| Compound | Symmetry | Functional | Remark | Result |
|---|---|---|---|---|
| rubidium silver holmium fluoride Rb₂AgHoF₆ | P4/mcc, no. 124 | GGA-PBEsol | another spin order may be lower | total magnetic moment 4.00 μB per formula unit |
| NaSbClF₃ | Pbca, no. 61 | r2SCAN meta-GGA | - | net magnetic moment 0.00 μB/formula unit |
| FeRuAu2O8 | I-4 | r2SCAN meta-GGA | another spin order may be lower | magnetic moment 1.40 μB/formula unit |
| intermetallic RuIr₄Co₃ | P4/mmm, no. 123 | vdW-DF-cx | - | total spin moment per formula unit 3.47 μB |
| BaSrVSnO₆ | P3m1, no. 156 | PBE+U | another spin order may be lower | total spin moment 1.0 μB/formula unit |
| ErSb2O4Cl | P4/mmm | revPBE0 | another spin order may be lower | magnetic moment 3.00 μB/formula unit |
| intermetallic MgVOsIr | F4̄3m, no. 216 | r2SCAN meta-GGA | - | total magnetic moment 0.00 μB/formula unit |
| CoIrNi₂CuAl₅ | Pm, no. 6 | GGA-PBEsol | - | magnetic moment 0.22 μB per formula unit |